Calculated properties

Task: estimate the DFT-PBEsol result for O substituting for N in TiMoN2 (P-3m1) (1 in 18).
Answer: substitution energy E_sub -1.65 eV

Task: estimate the PET-OMat-S (machine-learned potential) result for Ti on the Eu site in fergusonite-type NbEuO4 (1/4 substitution).
Answer: substitution energy E_sub -0.13 eV